First-principles data

## orthorhombic Ba₄PAt₃ (space group Cmmm)
DFT-HSE06 results
calculated band gap Eg: 0.0 eV

## cubic InAu₂Ce (space group Fm-3m)
DFT-r2SCAN results
net magnetic moment μ: 0.0 μB/atom

## SrCa2YSe4 (space group P2/m)
r2SCAN+rVV10 results
450 nm reflectance: 14 %
550 nm reflectance: 9 %
633 nm reflectance: 7 %
650 nm reflectance: 7 %

## tetragonal PtMg (space group P4/mmm)
DFT-r2SCAN results
EFG Vzz (Mg): 0.33 ×10²¹ V/m²
ηQ(Mg): 0.00
unsigned quadrupole coupling constant (QCC) of Mg: 1.60 MHz
position of the highest-frequency peak in the magnesium NQR spectrum: 0.480 MHz